Simulation summary

According to r²SCAN+rVV10, RhSF (space group P3m1) has a S_vib(50 K) of 4.8 J/(mol K), a S_vib(100 K) of 17.1 J/(mol K), a S_vib(200 K) of 45.6 J/(mol K), a S_vib(298 K) of 69.3 J/(mol K), a S_vib(600 K) of 117.3 J/(mol K) and a S_vib(1000 K) of 154.5 J/(mol K).
According to r2SCAN, Na3AsS3 (space group P213) has a heat capacity at constant volume (50 K) of 54.6 J/(mol K), a heat capacity at constant volume (100 K) of 110.6 J/(mol K), a heat capacity at constant volume (200 K) of 151.2 J/(mol K), a heat capacity at constant volume (298 K) of 163.1 J/(mol K), a heat capacity at constant volume (600 K) of 171.5 J/(mol K) and a heat capacity at constant volume (1000 K) of 173.6 J/(mol K).
At the r2SCAN level, Co2MnAl (space group P4/mmm) shows an E above hull of 28 meV atom⁻¹, an E_coh of 4.40 eV per atom, a total DOS at the Fermi energy of 0.43 per eV per atom, a bare Sommerfeld coefficient of 4.00 mJ/(mol K²) and a crystal density of 7.30 g/cc.
At the r²SCAN+rVV10 level, Cu2HgSnTeSe3 (space group Cm) shows a heat capacity at constant volume (50 K) of 88.0 J/(mol K), a heat capacity at constant volume (100 K) of 149.6 J/(mol K), a heat capacity at constant volume (200 K) of 184.0 J/(mol K), a heat capacity at constant volume (298 K) of 192.0 J/(mol K), a heat capacity at constant volume (600 K) of 197.6 J/(mol K) and a heat capacity at constant volume (1000 K) of 199.2 J/(mol K).